When CuTeSeCl (P21/c) is calculated with r²SCAN+rVV10, the isochoric specific heat at 298 K is 0.313 J/(g K).
When Pb3WO6 (Fm-3m, cubic) is calculated with mBJ, the computed smallest direct gap is 1.315 eV.
We ran EV93 on NbV5 (Cmmm, orthorhombic) and found that its density of states within about 0.2 eV of the Fermi level is 1.678 states/eV per atom.
We ran SevenNet-l3i5 (machine-learned potential) on PtAgGa2 (Pmc21) and found that its bulk modulus is 90 GPa.